With HSE06, we obtain for C8H16Ag2N8Pt (space group P-1, triclinic) a calculated direct band gap of 3.54 eV, a calculated band gap in the presence of spin-orbit coupling of 3.38 eV and a calculated smallest same-k valence-to-conduction gap with SOC of 3.42 eV.
With HSE06, we obtain for Sr2CdBi2 (space group Cmc2_1, orthorhombic) a calculated direct band gap of 0.46 eV.
Calculations on alpha-quartz-type GaAsO4 (space group P3121) with PBE+D3 yield a calculated direct band gap of 3.31 eV.
Calculations on RbNa2Np3S8 (space group Cm, monoclinic) with r2SCAN+rVV10 yield a calculated direct band gap of 0.64 eV and a calculated band gap in the presence of spin-orbit coupling of 0.55 eV.